First-principles data

Compound  Symmetry  Functional  Remark  Result
Ni₃Cu  Pmmn  EAM (force field)  -  volume of the conventional unit cell (Z = 2) 90.05 Å³
ZrWSn₂Se₄S₄  P1̄  r2SCAN  -  volume of the conventional unit cell 301.4 Å³; number of atoms in the cell 12
Ba6N2PSb  P4/mmm  PBEsol  -  volume of the conventional unit cell (Z = 1) 318.4 Å³
HfCoGe  Pnma  r2SCAN  -  volume of the conventional unit cell 181.3 Å³; number of formula units Z 4
LaGaTeS  Pm  PET-MAD-S 1.6+D3(BJ) (machine-learned potential)  -  volume of the conventional unit cell 210.5 Å³; number of formula units Z 2; volume per atom 26.31 Å³
PbSnSTe  P21/m  PBEsol  -  volume of the conventional unit cell 224.7 Å³; number of formula units Z 2
CaCu₄Bi₂  R3̄m  PBEsol  -  volume of the conventional unit cell (hexagonal axes, 21 atoms) 399.3 Å³; volume per atom 19.02 Å³
Ta₂Nb₃N₅  P6̄m2  PBEsol  -  volume of the conventional unit cell 106.5 Å³; number of formula units Z 1
rock-salt InP  -  LDA  -  volume of the conventional unit cell (8 atoms) 158.5 Å³; volume per atom 19.81 Å³
YScIn2N4  C2/m  LDA  -  volume of the conventional unit cell 198.0 Å³; number of formula units Z 2
Na₂HgSe₂  I4/mmm  N12  -  volume of the conventional unit cell 295.3 Å³; number of atoms in the cell 10
CdGa₂SnAs₄  I4̄2m  HSE06  -  volume of the conventional unit cell 408.2 Å³; number of atoms in the cell 16
orthorhombic CsPbBr3  Pnma  RPBE  -  volume of the conventional unit cell (Z = 4) 903.4 Å³
TaWCo₃  Cc  r2SCAN  -  volume of the conventional unit cell (Z = 4) 254.6 Å³
L12 AlFe3  Pm-3m  PBEsol  -  volume of the conventional unit cell 46.61 Å³; number of atoms in the cell 4
Ga₄As₃Bi  Amm2  PET-OMAD-S (machine-learned potential)  -  volume of the conventional unit cell (Z = 2) 396.6 Å³
BaSr3Se3Te  Immm  r2SCAN  -  volume of the conventional unit cell 549.6 Å³; number of atoms in the cell 16
PbSi₄CGe₄  Imm2  LDA  -  volume of the conventional unit cell (20 atoms) 392.7 Å³
V6Ni5Cu4  P42/mnm  r2SCAN  -  volume of the conventional unit cell 357.6 Å³; number of atoms in the cell 30
B₃N₂P  P3m1  PBEsol  -  volume of the conventional unit cell (Z = 1) 45.86 Å³
Ga₂AlP₃  P3m1  PBE  -  volume of the conventional unit cell 125.1 Å³; number of formula units Z 1
Co₂NiRu₅  I4/mmm  r2SCAN  -  volume of the conventional unit cell (16 atoms) 200.3 Å³
HgZn₄Te₅  I4̄m2  HSE06  -  volume of the conventional unit cell 604.1 Å³; number of formula units Z 2
VHfCN  P4/mmm  RPBE  doubtful  volume of the conventional unit cell 44.64 Å³; number of atoms in the cell 4